{"formula": "Mn2ScZrS6", "sg": "No. 146", "xc": "r2SCAN", "net moment [μB per formula unit]": 9.0}
{"formula": "Ti8N5", "sg": "No. 115", "xc": "r2SCAN", "magnetic moment [μB/formula unit]": 0.00}
{"formula": "Na2B2Se7", "sg": "C2/c", "xc": "r²SCAN+rVV10", "magnetic moment [μB per formula unit]": 0.00}
{"formula": "Li2GaAlS4", "sg": "No. 82", "xc": "HSEsol", "total spin moment [μB/formula unit]": 0.00}
{"formula": "Co4Ag3Al7", "sg": "No. 156", "xc": "r2SCAN", "remark": "another spin order may be lower", "total spin moment per formula unit [μB]": 4.47}
{"formula": "Mn3Ga2Al", "sg": "Cmmm", "xc": "HISS", "remark": "other calculations of this phase find no net moment", "total magnetic moment [μB/formula unit]": 10.83}
{"formula": "Ga2GeSiS2", "sg": "P21/m", "xc": "HSE06", "magnetic moment [μB per formula unit]": 0.00}
{"formula": "CaNi4C", "sg": "No. 191", "xc": "PBE", "total spin moment [μB/formula unit]": 0.00}